Li₃GaP₂O₈ [C2/m] by DFT-r2SCAN -> lowest optical phonon frequency at Γ (imaginary shown as negative) 154.8 cm-1, orientationally averaged electronic relative permittivity εr,∞ 2.842, isotropically averaged refractive index n(λ → ∞) 1.686